corundum-type Co2O3
functional: PET-OMAD, quasi-harmonic to first order, at constant pressure (on a structure that the potential relaxed and DFT didn't)
heat capacity at constant pressure at 300 K by a learned potential: 84.5 J/(mol K)

Nb4Co2O13 (C2/m)
functional: PET-OMAD, quasi-harmonic to first order, at constant pressure (on a structure that the potential relaxed and DFT didn't)
heat capacity at constant pressure at 300 K by a learned potential: 350 J/(mol K)

LuTl3 (Pm-3m)
functional: PET-MAD, quasi-harmonic to first order, at constant pressure (on a structure that the potential relaxed and DFT didn't)
heat capacity at constant pressure at 300 K by a learned potential: 102.4 J/(mol K)

HgAuCa (P-62m)
functional: PET-OMAD, quasi-harmonic to first order, at constant pressure, on a structure that the potential relaxed and DFT didn't
heat capacity at constant pressure at 300 K by a learned potential: 75.9 J/(mol K)